Calculated properties

Formula, Symmetry, System, Method, Result
BaPdZn2Ga, Imm2, -, r2SCAN, energy above hull (E_hull) 70 meV per atom; cohesive energy 2.83 eV atom⁻¹; total DOS at the Fermi energy 0.42 per eV per atom; bare Sommerfeld coefficient 4.95 mJ/(mol K²); density ρ 6.79 g/cm^3
MgH4S2I2, Cmm2, -, r2SCAN+rVV10, S_vib at 50 K 44.1 J/(mol K); S_vib at 100 K 105.3 J/(mol K); S_vib at 200 K 192.6 J/(mol K); S_vib at 298 K 253.8 J/(mol K); S_vib at 600 K 373.5 J/(mol K); S_vib at 1000 K 470.7 J/(mol K)
tychite (Na6Mg2(CO3)4(SO4)), -, -, r2SCAN, heat capacity C_v at 50 K 78 J/(mol K); heat capacity C_v at 100 K 232 J/(mol K); heat capacity C_v at 200 K 394 J/(mol K); heat capacity C_v at 298 K 481 J/(mol K); heat capacity C_v at 600 K 615 J/(mol K); heat capacity C_v at 1000 K 676 J/(mol K)
LaFe4Al8, I4/mmm, biaxially strained by -2.25% in the (001) plane, PBEsol+DMFT, Sommerfeld coefficient γ 126.50 mJ/(mol K²)